Calculated properties

With LDA, we obtain for RhCo [R-3m] (remark: another spin order may be lower) a total magnetic moment of 1.65 μB per formula unit.
With r²SCAN, we obtain for olivine-type Ca2GeO4 a magnetic moment of 0.00 μB/formula unit.
Calculations on FePt2 [I4/mmm] with r²SCAN yield a magnetic moment of 3.89 μB per formula unit.
With r²SCAN, we obtain for Li2Ca2Sn3 [Cmcm] a net moment of 0.00 μB/formula unit.
Calculations on Ti2Al3 [P4/m] with r²SCAN yield a total magnetic moment of 0.00 μB/formula unit.
Calculations on InAlTe2ICl [P3m1] with r2SCAN+rVV10 yield a total spin moment of 0.00 μB per formula unit.
With r²SCAN, we obtain for LaAm2N3 [C2/m] a magnetic moment of 12.0 μB/formula unit.
With HSE, we obtain for Ag5GeO4 [P21/c] a total magnetic moment of 0.00 μB per formula unit.
Calculations on K3BiSe3 [P213] with r2SCAN+rVV10 yield a total spin moment of 0.00 μB per formula unit.
With r²SCAN, we obtain for V8W5 [R-3m] a magnetic moment per formula unit of 0.00 μB.
With r²SCAN, we obtain for Sr2Mn2ZnSb3 [I4mm] (remark: another spin order may be lower) a magnetic moment per formula unit of 7.21 μB.
Calculations on NbVC2 [I41/amd] with r²SCAN yield a magnetic moment of 0.00 μB per formula unit.
Calculations on LiVNi4Ga4 [R-3m] with r²SCAN yield a net moment of 0.00 μB/formula unit.
Calculations on ScZnAl [Imma] with r²SCAN yield a magnetic moment of 0.00 μB/formula unit.
With r²SCAN, we obtain for TiMnPt [P4/nmm] a net magnetic moment of 0.00 μB/formula unit.
With r²SCAN, we obtain for Li3SrNiP2 [R3m] (remark: the magnetic order is undecided) a magnetic moment of 0.26 μB per formula unit.
With r²SCAN, we obtain for CaMo2Al4H [I4/mmm] a total spin moment of 0.00 μB/formula unit.
With GGA-PBEsol, we obtain for MnCl2 [P4/nbm] a total spin moment of 0.00 μB/formula unit.
With r2SCAN+rVV10, we obtain for Cs3Sn2Sb2Br [I4cm] a magnetic moment per formula unit of 0.00 μB.
Calculations on Cs2Pb2O3 [Cmcm] with r2SCAN+rVV10 yield a total magnetic moment per formula unit of 0.00 μB.
Calculations on Mn2Cu2C [P-3m1] with r²SCAN (remark: the magnetic order is undecided) yield a magnetic moment of 0.00 μB per formula unit.
Calculations on Ta2MnFe [Fm-3m] with r²SCAN yield a magnetic moment of 0.00 μB/formula unit.
With r2SCAN+rVV10, we obtain for CsBr2Cl6 [C2/c] a magnetic moment per formula unit of 0.00 μB.
With r²SCAN, we obtain for Mg2Hf5S8 [P2/m] a net magnetic moment per f.u. of 0.00 Bohr magnetons.
Calculations on FeNi4 [I4/m] with PBEsol+SOC yield a net moment of 5.08 μB/formula unit.
Calculations on Cs3Mo6O2(PO4)2(P2O7)4 [P-1] with r2SCAN+U yield a total spin moment of 13.00 μB/formula unit.
With r²SCAN, we obtain for Li2Mn4Au3 [C2] a net moment of 0.00 μB/formula unit.
Calculations on linnaeite (Co3S4) with MS2 (remark: in its own antiferromagnetic order) yield a magnetic moment per formula unit of 0.00 μB.
Calculations on Ca4Ni5Si10 [Immm] with r²SCAN yield a total spin moment of 0.00 μB per formula unit.
Calculations on PdCo6AgIn4 [Pmm2] with GGA-PBEsol (remark: another spin order may be lower) yield a total spin moment per formula unit of 7.60 μB.
With HSE, we obtain for NiGe2O5 [P-1] (remark: the magnetic order is undecided) a magnetic moment per formula unit of 0.00 μB.
Calculations on RbBa2Bi2O7 [I4mm] with r²SCAN yield a magnetic moment of 0.00 μB per formula unit.